the body-centered cubic Nb(110)/monoclinic Pb₂O₃(100) interface was studied in r2SCAN+rVV10 with HSE06 band edges (remark: this method failed a lab check: a barrier's change between two metals on one substrate), where its electron barrier equals 0.600 eV and its hole barrier equals 1.39 eV.